Computed values

Within HSE12s, rhombohedral ZrNb3C3 (R3m) is found to have a volume of the conventional unit cell (hexagonal axes, Z = 3) of 268.0 Å³.
Within vdW-DF2, tetragonal CuAlSe2 (P4_2/m) is found to have a unit-cell volume (Z = 2) of 240.0 Å³.
Ge4InBi3Te10 (Pm) was studied in PBEsol, where its cell volume (18 atoms) equals 558.5 Å³.
monoclinic Na3LiB2F10 (C2/m) was studied in vdW-DF-cx, where its conventional cell volume equals 413.9 Å³ and its number of formula units Z equals 2.
trigonal RbNaTeBr6 (P312) was studied in PBEsol, where its unit cell volume equals 344.0 Å³, its number of formula units Z equals 1 and its volume per atom equals 38.23 Å³.
triclinic Ca8InCr7F40 (P-1) was studied in r²SCAN+U, where its cell volume (56 atoms) equals 804.7 Å³.
monoclinic LuTaO4 (P2_1) was studied in r2SCAN, where its cell volume V (12 atoms) equals 135.0 Å³.
hexagonal NbZrS2Te2 (P-6m2) was studied in rVV10, where its unit cell volume (Z = 1) equals 146.1 Å³.
Within r2SCAN, hexagonal PtW2N3 (P-6m2) is found to have a unit-cell volume (6 atoms) of 66.12 Å³.
monoclinic Ba6Se3TeS2 (C2/m) was studied in PBEsol, where its unit cell volume equals 841.7 Å³ and its number of formula units Z equals 2.
Within MACE-MPA-0 (machine-learned potential), KFe2Sb2 (I4/mmm) is found to have a volume of the unit cell (Z = 2) of 228.3 Å³.
hexagonal Li2CN2 (P6_3/mmc) was studied in r2SCAN, where its unit-cell volume (Z = 2) equals 105.5 Å³.
Within HSE06, hexagonal KBa5Po(BO3)3 (P6_3mc) is found to have a unit cell volume (Z = 2) of 755.1 Å³.
orthorhombic ZrPdSi2 (Pmc2_1) was studied in PBE, where its unit cell volume (Z = 2) equals 132.7 Å³.
Within PBEsol, tetragonal Hf2Si (I4/mcm) is found to have a unit-cell volume of 218.1 Å³ and a number of formula units Z of 4.
trigonal InAlN2 (P3m1) was studied in PBEsol, where its unit-cell volume equals 51.66 Å³ and its number of formula units Z equals 1.
Within AM05, tetragonal Ag2PdSnO4 (I-4m2) is found to have a cell volume V of 204.2 Å³ and a number of formula units Z of 2.
Nb4Au (I4/m) was studied in HSE06, where its volume of the unit cell (10 atoms) equals 177.8 Å³.
LiIrSe2 (P-3m1) was studied in r²SCAN+rVV10, where its conventional cell volume (4 atoms) equals 71.28 Å³.
orthorhombic V3Cu4 (Cmme) was studied in PBEsol, where its conventional cell volume (28 atoms) equals 336.6 Å³.
Within PBEsol, orthorhombic SnSiO4 (Cmmm) is found to have a cell volume of 119.1 Å³ and a number of atoms in the cell of 12.
tetragonal ZrFe4Be4Al4 (I4/mmm) was studied in r2SCAN, where its volume of the unit cell (Z = 2) equals 321.1 Å³ and its volume per atom equals 12.35 Å³.
Within r2SCAN, tetragonal CuAg2 (P4/nmm) is found to have a volume of the conventional unit cell (Z = 2) of 92.10 Å³.
Within r2SCAN, orthorhombic Nb5Sn (Cmmm) is found to have a unit-cell volume (12 atoms) of 222.2 Å³.